DFT results

According to r2SCAN+rVV10, amorphous Hf85Mg10La5 oxide (remark: a learned potential made the glass) has a minimum thermal conductivity at 300 K (Cahill-Pohl model) of 0.90 W/mK, a Cahill–Pohl κ_min in the high-temperature limit of 1.0 W/mK, a longitudinal acoustic velocity of 4.78 km s⁻¹ and a transverse sound velocity of 2.42 km s⁻¹.

According to r2SCAN+rVV10, amorphous ITO (Sn:In = 61:39) (remark: a learned potential made the glass) has a minimum thermal conductivity at 300 K (Cahill-Pohl model) of 0.94 W/mK, a Cahill–Pohl κ_min in the high-temperature limit of 1.1 W/mK, a longitudinal acoustic velocity of 5.14 km s⁻¹ and a transverse sound velocity of 2.61 km s⁻¹.

At the r2SCAN+rVV10 level, amorphous indium silicon aluminum oxide (Si/(In+Si+Al) = 0.26, Al/(In+Si+Al) = 0.06) (remark: a learned potential made the glass) shows a minimum thermal conductivity at 300 K (Cahill-Pohl model) of 0.90 W/mK, a Cahill–Pohl κ_min in the high-temperature limit of 1.0 W/mK, a longitudinal acoustic velocity of 4.98 km s⁻¹ and a transverse sound velocity of 2.48 km s⁻¹.

According to r2SCAN+rVV10, amorphous S-As (15 at.% As, balance S) (remark: a learned potential made the glass; its conductivities tend to be high) has a minimum thermal conductivity at 300 K (Cahill-Pohl model) of 0.30 W/mK, a Cahill–Pohl κ_min in the high-temperature limit of 0.30 W/mK, a longitudinal acoustic velocity of 2.41 km s⁻¹ and a transverse sound velocity of 1.27 km s⁻¹.

According to r2SCAN+rVV10, amorphous tantalum titanium silicon tellurium oxide (Ti/(Ta+Ti+Si+Te) = 0.31, Te/(Ta+Ti+Si+Te) = 0.21, Si/(Ta+Ti+Si+Te) = 0.17) (remark: a learned potential made the glass) has a minimum thermal conductivity at 300 K (Cahill-Pohl model) of 0.79 W/mK, a Cahill–Pohl κ_min in the high-temperature limit of 0.85 W/mK, a longitudinal acoustic velocity of 4.22 km s⁻¹ and a transverse sound velocity of 2.34 km s⁻¹.